- AgCu2La (Cmcm): r2SCAN meta-GGA mass density 7.66 g/cm³
- SnMoBa2As4 (Pnnm): r2SCAN meta-GGA mean atomic volume 33 Å³ per atom
- NZP-type RbZr2P3O12, chlorine replacing oxygen, Wyckoff position 36f (0.05, 0.21, 0.2), at the chemical potential limit most favorable to the defect: r2SCAN with HSE06 band edges defect formation energy at the valence band maximum (q = +1) -1.90 eV, defect formation energy at the valence band maximum (q = 0) 2.82 eV, defect formation energy at the valence band maximum (q = -1) 6.46 eV
- monoclinic HfO2, carbon replacing oxygen paired with zirconium replacing hafnium: PBE0 (remark: C_O–Zr_Hf(+6) has rearranged away from the named sites; C_O–Zr_Hf(+6) may not be converged) charge-state transition level (6+/4+) referenced to the VBM 2.43 eV
- Hg2AgYF8 (I422): r2SCAN meta-GGA distance to the convex hull 24 meV per atom, cohesive energy (E_coh) 3.72 eV per atom, mass density 7.23 g/cm³, SOC-corrected formation energy -2.463 eV per atom
- BiBaO2I(110) surface (Cmcm), outermost layer Ba, subsurface I, from the bulk band edges: HSE06 hybrid DFT surface IP 5.0 eV
- SnGa4S7 (Pc): r2SCAN meta-GGA magnetic moment per atom 0.0 Bohr magnetons per atom
- BeNaSb (P-6m2): HSE06 hybrid DFT (remark: without LO-TO splitting) highest phonon wavenumber at q = 0 (without LO–TO splitting) 546 cm^-1
- ordered K0.5Li0.5InBr4 (I-4m2): r2SCAN+rVV10 distance to the convex hull 112 meV per atom, cohesive energy (E_coh) 2.83 eV per atom, mass density 3.50 g/cm³
- Zr3Au6Fe2Co (C2/m): DFT (PBEsol) mass density 14.08 g/cm³, average nearest-neighbor distance 2.704 angstrom, a-axis lattice constant 9.962 angstrom, cell parameter along the b axis 5.646 angstrom, c lattice constant 6.841 angstrom, lattice parameter β (conventional cell) 94.56 °
- CuPt7Pd4 (P-3m1): r2SCAN meta-GGA per-atom electron population of the occupied Pd(4d) states 9.2, occupied Pd 4d band centre relative to EF -2.65 eV, per-atom electron population of the occupied Pt(5d) states 8.9, occupied Pt 5d band centre relative to EF -3.32 eV, per-atom electron population of the occupied Cu(3d) states 9.7, occupied Cu 3d band centre relative to EF -2.29 eV
- AuPtLaCa (F-43m): r2SCAN meta-GGA N(EF) including spin-orbit coupling 0.52 per eV per atom
- AgVO3·H2O (Pnma), tungsten replacing vanadium: r2SCAN+rVV10 with HSE06 band edges (remark: further charges may be stable) no. of unpaired electrons for defect charge +1 0.00, no. of unpaired electrons for defect charge 0 1
- Nb2ZrSi3Ge3 (C2): DFT (PBEsol) mean atomic volume 16 Å³ per atom
- CaGeSe2 (P4/mmm): r2SCAN meta-GGA avg. Bader charge (Ca) 1.49 e, avg. Bader charge (Ge) 0.72 e, avg. Bader charge (Se) -1.10 e
- Cu5Co2 (R-3m): PET-OMat-S (machine-learned potential) bulk modulus B 156 GPa